We ran OFR2 on ScLiO$_2$ in R$\bar{3}$m, No. 166 and found that its unit cell volume (hexagonal axes) is 149.1 Å³ and its number of atoms in the cell is 12.
We ran PET-MAD-S 1.6 (machine-learned potential) on HfZnIn$_2$ in C2/m, No. 12 and found that its unit cell volume is 158.2 Å³ and its number of formula units Z is 2.
We ran r2SCAN+D4 on orthorhombic SnS in Pnma, No. 62 and found that its cell volume V (Z = 4) is 209.8 Å³.
We ran r²SCAN on RuCoIrNiSi8 in P2/m and found that its cell volume (Z = 1) is 165.8 Å³.
When CaCu$_2$O$_4$ in I4$_1$/a, No. 88 is calculated with HSE06, the unit-cell volume is 306.6 Å³ and the number of formula units Z is 4.
When K2ErPuTe4 in P2/m is calculated with r2SCAN+rVV10, the conventional cell volume is 283.4 Å³ and the number of atoms in the cell is 8.
We ran r²SCAN on AgCrZrS$_4$ in P2/m, No. 10 and found that its volume of the conventional unit cell (14 atoms) is 285.6 Å³.
When Ag2MgHgF6 in R-3 is calculated with PBEsol, the volume of the conventional unit cell (hexagonal axes) is 406.8 Å³ and the number of atoms in the cell is 30.
When Mg$_2$ZrSn in P4/nmm, No. 129 is calculated with r²SCAN, the unit cell volume is 185.0 Å³ and the number of formula units Z is 2.
We ran r²SCAN on YMg2O3 in Immm and found that its unit-cell volume (12 atoms) is 135.1 Å³.
When AgCu$_2$GaTe$_4$ in Fmm2, No. 42 is calculated with PET-OMat-S (machine-learned potential), the conventional cell volume is 902.8 Å³, the number of atoms in the cell is 32 and the volume per atom is 28.21 Å³.
We ran HSE12 on Si$_5$Ge$_6$C in Pm, No. 6 and found that its unit-cell volume is 234.2 Å³, its number of formula units Z is 1 and its volume per atom is 19.52 Å³.
We ran SevenNet-l3i5 (machine-learned potential) on Pt$_2$NiAl$_3$ in Ibam, No. 72 and found that its unit cell volume (24 atoms) is 411.5 Å³ and its volume per atom is 17.15 Å³.
We ran PBEsol on InGaAlP$_3$ in P3m1, No. 156 and found that its cell volume (Z = 1) is 131.5 Å³.
We ran r²SCAN on V$_9$Ir$_3$Si$_4$ in I$\bar{4}$2m, No. 121 and found that its unit cell volume (Z = 2) is 413.1 Å³.
When BaSrMgLaTe$_4$ in P2/m, No. 10 is calculated with PET-OMat-S (machine-learned potential), the cell volume V is 282.7 Å³ and the number of atoms in the cell is 8.
We ran r²SCAN on Ba$_3$VTe$_5$ in P6$_3$/mcm, No. 193 and found that its unit cell volume (18 atoms) is 613.1 Å³ and its volume per atom is 34.06 Å³.
We ran r2SCAN+U on LaNiO2 in C2/m and found that its cell volume is 145.0 Å³ and its number of formula units Z is 2.
When cubic AlP is calculated with r²SCAN, the volume of the conventional unit cell (8 atoms) is 164.4 Å³ and the volume per atom is 20.55 Å³.
When NbPtCu in P$\bar{6}$m2, No. 187 is calculated with optB88-vdW, the unit cell volume is 45.67 Å³ and the number of formula units Z is 1.
We ran MACE-MPA-0 (machine-learned potential) on AlB$_5$N$_6$ in P3m1, No. 156 and found that its unit cell volume (12 atoms) is 79.84 Å³.
When CuMg in Pm$\bar{3}$m, No. 221 is calculated with PBEsol, the unit cell volume (Z = 1) is 29.93 Å³.
We ran r²SCAN on Cs$_2$MgAgAs in Cmcm, No. 63 and found that its unit cell volume is 710.4 Å³ and its number of atoms in the cell is 20.
We ran r²SCAN on NaFeS$_2$ in I$\bar{4}$2d, No. 122 and found that its unit cell volume (Z = 4) is 365.8 Å³ and its volume per atom is 22.86 Å³.